According to r2SCAN, DyCuGa (C2/m) has a cell volume V of 223.9 Å³ and a number of formula units Z of 4.

According to PET-OMAD-S (machine-learned potential), Au3Cu (Pm-3m) has a cell volume V of 62.55 Å³ and a number of atoms in the cell of 4.

According to r2SCAN, AgAlS2 (R3m) has a unit cell volume (hexagonal axes) of 221.4 Å³ and a number of formula units Z of 3.

According to PBEsol, BiScO3 (R3c) has a unit cell volume (hexagonal axes) of 405.5 Å³ and a number of formula units Z of 6.

At the r2SCAN+rVV10 level, Ga2GeTe (P-4m2) shows a cell volume (4 atoms) of 104.4 Å³.

At the LDA level, BaNi2As2 (C2/m) shows a unit-cell volume of 187.3 Å³, a number of formula units Z of 2 and a volume per atom of 18.73 Å³.

According to r2SCAN, ordered ZrIn0.5Al0.5 (Cmmm) has a cell volume V of 165.2 Å³ and a number of atoms in the cell of 8.

At the LDA level, ordered AlSe0.75S0.25 (P3m1) shows a volume of the unit cell of 185.9 Å³ and a number of atoms in the cell of 8.

According to PBEsol, Zr2CoPtCu2Ga2 (P-4m2) has a cell volume V (Z = 1) of 118.1 Å³ and a volume per atom of 14.77 Å³.

According to PBEsol, Ta2CP (P6_3/mmc) has a cell volume (8 atoms) of 105.8 Å³.

At the MACE-MPA-0 (machine-learned potential) level, Cd3Y3Au2Ag (P-62m) shows a unit cell volume of 209.6 Å³, a number of formula units Z of 1 and a volume per atom of 23.29 Å³.

At the MS2 level, NaCl-type LiH shows a cell volume V (8 atoms) of 62.32 Å³.

According to vdW-DF2, V4CuAgGa2 (Pm) has a conventional cell volume (Z = 1) of 124.1 Å³ and a volume per atom of 15.51 Å³.

At the PBEsol level, Hg4SeTe3 (P-4m2) shows a unit cell volume (8 atoms) of 265.3 Å³ and a volume per atom of 33.16 Å³.

According to r2SCAN, LaAu2ZnGa (I-4m2) has a unit cell volume (10 atoms) of 210.0 Å³.

According to PBEsol, V (Pm-3n) has a conventional cell volume (8 atoms) of 105.8 Å³.

According to PBEsol, HgCuTa2O6 (R32) has a cell volume (hexagonal axes) of 355.4 Å³ and a number of formula units Z of 3.

According to SevenNet-0 (machine-learned potential), YbPd3Pt2 (Cmmm) has a unit cell volume of 219.1 Å³ and a number of atoms in the cell of 12.

According to HSE06+D3(BJ), Al2Ga2TeSSe4 (Pm) has a volume of the conventional unit cell of 223.0 Å³ and a number of formula units Z of 1.

At the r2SCAN level, Sc4Ge2N (I4/mmm) shows a unit-cell volume (Z = 2) of 257.1 Å³.

At the PBEsol level, Nb3C2 (P6_3/mmc) shows a conventional cell volume (Z = 2) of 131.0 Å³.

At the PET-OMat-S (machine-learned potential) level, ZrNbSi2 (Immm) shows a unit cell volume (8 atoms) of 136.7 Å³ and a volume per atom of 17.09 Å³.

According to PBEsol, TlBiSe2 (C2/m) has a cell volume (8 atoms) of 230.2 Å³.

According to r2SCAN+rVV10, Hg3BeS4 (P4_2/mcm) has a cell volume V (16 atoms) of 437.1 Å³.